r²SCAN run on Sc2ZrGa intermetallic (P4/mmm, tetragonal) finished: mean Bader charge on scandium atoms = 1.23 e, mean Bader charge on zirconium atoms = -0.88 e, mean Bader charge on gallium atoms = -1.58 e
r2SCAN+rVV10 run on I41/amd WB(001) on P21/c La2SiO5(010) finished: minimum interfacial distance = 2.05 Å, interfacial dipole shift = 1.24 eV